## In₂Ni₂Na (C2/m, No. 12)
r2SCAN results
unit cell volume (10 atoms): 198.0 Å³

## tetragonal lanthanum dicarbide (I4/mmm, No. 139)
PBE results
unit cell volume: 102.6 Å³
number of formula units Z: 2

## TaP (tantalum phosphide) (P6̄m2, No. 187)
PET-MAD-S 1.6 (machine-learned potential) results
unit cell volume (2 atoms): 31.42 Å³
volume per atom: 15.71 Å³

## In₃Ru (P4₂/mnm, No. 136)
PET-OMAD-S (machine-learned potential) results
volume of the conventional unit cell: 352.1 Å³
number of atoms in the cell: 16
volume per atom: 22.01 Å³